Q: What does HSE06, as a correction to r2SCAN give for a (010)-oriented NbPuO4 surface (C2/c)?
A: The E_vac − EC (HSE06) is 3.30 eV and the surface HSE06 ionization potential is 5.94 eV.